Calculated properties

compound & space group & system & theory & remark & result \\
\hline
SnS2 & Fd-3m & -1.2% uniaxial strain along [001] & r²SCAN & - & total energy per atom referenced to zero strain 0.562 meV/atom; axial stress under uniaxial loading (tensile positive) -0.645 GPa \\
Co₂NiPd₆ & #69 & - & r²SCAN & - & cobalt electric field gradient (V_zz) -4.34 ×10²¹ V/m²; Co quadrupolar asymmetry parameter η_Q 0.37; Co quadrupolar coupling constant C_Q (absolute value) 44.0 MHz; highest Co NQR frequency 9.31 MHz; nickel electric field gradient (V_zz) -1.82 ×10²¹ V/m²; Ni quadrupolar asymmetry parameter η_Q 0.19 \\
Fe₆LaSn₆ & #191 & - & r²SCAN & - & net magnetization 0.00 μ_B/atom \\
CrHfO₆Ta & #102 & for T = 600 K & r2SCAN+U & - & ω at 50% κ_ph accumulation 71 cm-1; ω at 90% κ_ph accumulation 207 cm-1 \\
amorphous CuLaTi (atomic ratio Cu:La:Ti = 64:23:13) & - & - & r²SCAN & a learned potential made the glass; this method failed its lab check & thermal conductivity at 100 K 1.89 W/(m·K); thermal conductivity at 150 K 2.69 W/(m·K); thermal conductivity at 200 K 3.47 W/(m·K); thermal conductivity at 250 K 4.25 W/(m·K); thermal conductivity at 400 K 6.57 W/(m·K); thermal conductivity at 500 K 8.13 W/(m·K) \\
TaW5 & Cmmm & -1.2% uniaxial strain along [001] & AM05 & - & calculated bandgap energy 0.00 eV \\
ordered Ga₀.₇₅Al₀.₂₅P & #121 & point defect C_P & HSE06 & - & transition level ε(0/-) measured from the VBM 0.07 eV; transition level ε(0/-) measured down from the CBM 2.22 eV \\
C₁₈H₁₀Cl₂O₂S₂ & #2 & - & LDA & doubtful & electron effective mass 5.55 m₀ \\
CuMn₂NbO₆ & #146 & - & CHGNet 0.3.0 (machine-learned potential) & - & lowest zone-centre optic mode frequency (negative when imaginary) -311.0 cm-1 \\
Ga2SiTe & I-42d & at 300 K & r2SCAN+rVV10 & - & ω at 50% κ_ph accumulation 42 cm-1; ω at 90% κ_ph accumulation 103 cm-1 \\
Hf₄S₈Sr & #12 & - & r2SCAN+rVV10 & - & reflectivity (450 nm) 31 %; reflectivity (550 nm) 18 %; reflectivity (633 nm) 13 %; reflectivity (650 nm) 12 % \\
H₂S₃SeY₂ & #6 & [010] axis strained uniaxially by -1.5% & rVV10 & - & V/N 22.0 Å³ per atom \\
Ag2ZnSnS3Te & P1 & - & r²SCAN & - & calculated widest gap in the density of states around E_F 0.339 eV; calculated HOMO-LUMO energy gap ΔE_HL 0.339 eV \\
Ge₂W₃ & #194 & - & r²SCAN & - & net magnetization 0.00 μ_B/atom \\
Al₆Ir₅Rh & #65 & - & r²SCAN & - & volume-normalised absorption cross-section of a small spherical particle in water over 400–700 nm 16 μm²/μm³; volume-normalised absorption cross-section of a small spherical particle in water over 700–1350 nm 6.5 μm²/μm³ \\
(0001)-oriented F₆IrNi surface & #163 & outermost layer Ni, subsurface 3 F, from the bulk band edges & r²SCAN & - & surface EA 7.58 eV \\
Bi₂VZr₆ & #189 & - & r²SCAN & - & ρ_calc 8.21 g cm⁻³ \\
BaCuGeSi₂Sr & #69 & - & r²SCAN & - & ρ_a(300 K) 54 micro-ohm cm; resistivity ρ_b at T = 300 K 120 micro-ohm cm; resistivity parallel to c at 300 K 53 micro-ohm cm \\
C₁₀H₈Er₂N₄O₁₄S & #15 & - & r2SCAN+rVV10 & 4f levels left out & hull distance 98 meV/atom; ρ_calc 3.09 g cm⁻³ \\
MoTi₃V & #11 & - & r²SCAN & - & elastic modulus c46 -0.6 GPa \\
Tc/amorphous ZrO₂ & - & - & r²SCAN & a learned potential made the glass; this method failed a lab check: effective work function on HfO₂ & gate electrode EWF 4.252 eV \\
Ni2SnSb & P-6m2 & - & r²SCAN & - & elastic modulus c11 192 GPa; elastic modulus c12 103 GPa; elastic modulus c13 90.4 GPa; elastic modulus c33 200 GPa; elastic modulus c44 82.7 GPa \\
CoGaHfRu & #216 & - & PET-OMat-S (machine-learned potential) & - & compression modulus 186 GPa \\
BrCu₂Te & #122 & - & r²SCAN & - & net magnetization 0.00 μ_B/atom \\